Computed values

compound, symmetry, system, theory, result
orthorhombic NbFeIrNi, Pmmm, -1.5% biaxial strain parallel to (001), PBEsol+DMFT, largest long-lived d-shell local moment in the paramagnetic state 0.869 μB; largest equal-time local magnetic moment of any d shell 1.938 μB; quasiparticle mass renormalization 1.942
monoclinic Cu₂HgGeSe₃Te, Cm, +1.2% [010] uniaxial strain, PBEsol, atomic volume 24.2 Å3/atom
orthorhombic TaFeAl₂, Pnma, -, r²SCAN, ρ 8.41 g cm⁻³; signed distance to the hull of all other phases (positive above) 8 meV/atom; atomization energy per atom 5.28 eV per atom; N(E_F) 0.39 per eV per atom
rhombohedral Sr₃Fe₂(SeO₃)₆, R3̄c, -, r2SCAN+U, vib. free energy (50 K) 64 meV/atom; vib. free energy (100 K) 62 meV/atom; vib. free energy (200 K) 50 meV/atom; vib. free energy (298 K) 31 meV/atom; vib. free energy (600 K) -65 meV/atom; vib. free energy (1000 K) -247 meV/atom